Simulation summary

Calculations on hexagonal Zr6PdSn2 (P-62m) with DFT-r2SCAN yield an avg. Bader charge (Zr) of 0.97 e, an avg. Bader charge (Pd) of -2.30 e and an avg. Bader charge (Sn) of -1.77 e.
With DFT-r2SCAN, we obtain for orthorhombic Ba2Pt2Au (Immm) a compression modulus of 70 GPa.
With r²SCAN+rVV10, we obtain for triclinic Fe(C4H4N8)(SCN)2·2H2O (P-1) a mean on-site interatomic force constant (IFC) for Fe of 451 N/m, a mean on-site interatomic force constant (IFC) for C of 830 N/m, a mean on-site interatomic force constant (IFC) for O of 573 N/m, a mean on-site interatomic force constant (IFC) for N of 662 N/m, a mean on-site interatomic force constant (IFC) for H of 240 N/m and a mean on-site interatomic force constant (IFC) for S of 217 N/m.
Calculations on the 121Sb Mössbauer spectrum of tetragonal SrPd9Sb2 (I41/amd) with DFT-r2SCAN yield an isomeric shift of Sb referred to InSb of 1.79 mm/s, a quadrupolar coupling constant at the Sb nucleus of -4.24 mm/s, an EFG Vzz (Sb) of 9.68 ×10²¹ V/m² and an EFG asymmetry parameter η at the Sb site of 0.49.